Q: What does r2SCAN give for silver gallium selenide (Ag₃GaSe₃) in P2₁/c?
A: The Ag 4d orbital occupancy per atom is 9.9, the DOS-weighted average of E − E_VBM over occupied Ag 4d states is -3.53 eV, the Ga 4s orbital occupancy per atom is 1.0, the DOS-weighted average of E − E_VBM over occupied Ga 4s states is -7.33 eV, the Ga 4p orbital occupancy per atom is 1.8 and the Se 4p orbital occupancy per atom is 4.7.

Q: What does r2SCAN give for yttrium silver antimonide (Y₅Ag₂Sb) in I4/mcm?
A: The Sb 5p orbital occupancy per atom is 3.9 and the centroid of the occupied Sb 5p PDOS (EF = 0) is -3.09 eV.